Computed values

yttrium aluminum iridium oxide YAlIrO6 in P-31c
functional: r²SCAN
volume: 11.8 A^3/atom